| Formula | Symmetry | Theory | Result | experiment |
|---|---|---|---|---|
| Au2 La6 O1 | P21/c | r²SCAN | energy above hull 36 meV/atom; cohesive energy 4.76 eV/atom; density 7.76 g/cm³; formation energy with spin-orbit coupling -1.085 eV/atom | - |
| C15H16N2OS | P21 | r2SCAN+rVV10 | energy above hull 216 meV/atom; cohesive energy 4.86 eV/atom; density 1.40 g/cm³ | - |
| C3 Na2 O2 | C2/c | r²SCAN | energy above hull 327 meV/atom; cohesive energy 5.15 eV/atom; density 2.03 g/cm³ | - |
| Fe1 La1 Mn1 O5 | Pbam | r2SCAN+U | energy above hull 0.0 meV/atom; density 5.68 g/cm³ | - |
| Ag2 As1 Na1 S4 | I-42m | r²SCAN | energy above hull 6 meV/atom; cohesive energy 3.10 eV/atom; density 3.89 g/cm³ | - |
| Mg3BN3 (magnesium boron nitride) | P63/m | r²SCAN | energy above hull 40 meV/atom; cohesive energy 4.68 eV/atom; density 2.96 g/cm³ | Mg3BN3 (hexagonal, Mg3BN3(I), low-pressure phase, P63/mmc): density = 2.4 g/cm³ (calculated from lattice parameters) |